{"formula": "AlP/GaP heterostructure (substrate: Al₀.₅Ga₀.₅P(001))", "xc": "HSE06 + SOC", "CBO (GaP relative to AlP) [eV]": 0.572, "VBO (AlP relative to GaP) [eV]": -0.617, "calculated bandgap of AlP [eV]": 2.227, "calculated bandgap of GaP [eV]": 2.182, "experimental value": "the interface of AlP with GaP (zincblende): valence band offset 0.55 eV (GaP's edge is the higher)"}
{"formula": "Hf3Rh2In3", "sg": "P-62m", "xc": "DFT (r2SCAN)", "plasma frequency along the a axis [eV]": 2.5, "Drude plasma energy ħω_p in the c direction [eV]": 5.2}
{"formula": "orthorhombic Li₂CdGeSe₂Te₂", "sg": "#42", "case": "under biaxial strain of +2% in the (010) plane, other dimensions fixed", "xc": "hybrid DFT (HSE06)", "calculated band gap [eV]": 1.39}
{"formula": "rhombohedral CaSi(BO₃)₂", "sg": "#148", "case": "N_O center, growth conditions giving the lowest defect formation energy", "xc": "r2SCAN with HSE06 band edges", "formation energy (E_F = E_g/2) [eV]": 2.30}
{"formula": "orthorhombic Sr₃Ni₄P₄", "sg": "#71", "xc": "DFT (r2SCAN)", "unscreened Drude plasma energy [eV]": 3.17, "minimum unscreened plasma energy over polarizations [eV]": 2.51, "lowest bulk plasmon energy [eV]": 15.28, "localized surface plasmon resonance quality factor −ε_1/ε_2 at 633 nm": 0.00, "solar absorptance of an opaque sample [%]": 53, "daylight transmission at 10 nm thickness [%]": 44}
{"formula": "Hf2ZrMo", "sg": "P4/mmm", "xc": "DFT (r2SCAN)", "density of states at the Fermi energy including spin-orbit interaction [per eV per atom]": 1.50}
{"formula": "tetragonal Hf₂TiRu₃", "sg": "#123", "xc": "DFT (r2SCAN)", "unscreened Drude plasma energy [eV]": 4.27, "lowest bulk plasmon energy [eV]": 12.65, "solar absorptance of an opaque sample [%]": 46, "daylight transmission at 10 nm thickness [%]": 15, "width of the photon-energy range with hyperbolic dispersion [eV]": 0.00, "average interband ε₂ between 800 and 2500 nm": 23}
{"formula": "CsAlH2", "sg": "Cmcm", "xc": "DFT (r2SCAN)", "volume per atom [Å^3/atom]": 23.9}
{"formula": "tetragonal HfV₂Ga₄", "sg": "#139", "xc": "DFT (r2SCAN)", "electron occupation of the 4p subshell per gallium atom": 2.3, "occupied Ga 4p band center relative to the Fermi level [eV]": -3.92}
{"formula": "orthorhombic ZnScCrO₄", "sg": "#74", "xc": "hybrid DFT (HSE06)", "max. abs. magnetic moment per Cr atom (within atomic spheres) [μ_B]": 2.46}
{"formula": "trigonal Sb₄B₃N₃Te₃", "sg": "#143", "xc": "hybrid DFT (HSE06)", "calculated direct band gap [eV]": 0.35}
{"formula": "GdSi2 on Si(001), with segregated Bi", "xc": "r2SCAN with HSE06 band edges", "remark": "this method failed its lab check; 4f levels left out", "Φ_Bn [eV]": 0.43, "Φ_Bp [eV]": 0.69}
{"formula": "monoclinic VFe₂Pd₆", "sg": "#12", "xc": "DFT (r2SCAN)", "mean net atomic charge of V from Bader analysis [e]": 1.14, "mean net atomic charge of Fe from Bader analysis [e]": 0.65, "mean net atomic charge of Pd from Bader analysis [e]": -0.41}
{"formula": "orthorhombic Zr₂CoCu", "sg": "#38", "xc": "DFT (r2SCAN)", "calculated band gap [eV]": 0.00}
{"formula": "hexagonal ZrScC₄", "sg": "#191", "xc": "BEEF-vdW", "formation enthalpy [eV atom⁻¹]": 0.59}
{"formula": "rhombohedral Na₂SeI₆", "sg": "#148", "xc": "r2SCAN+rVV10 shifted to the HSE06 gap", "long-wavelength refractive index": 2.77, "ε_inf": 7.66, "optical constant n at 589 nm": 3.59, "birefringence in the long-wavelength limit": 0.122, "birefringence at a wavelength of 589 nm": 0.294, "absorption threshold for vertical transitions at α = 1 μm⁻¹ [eV]": 2.40}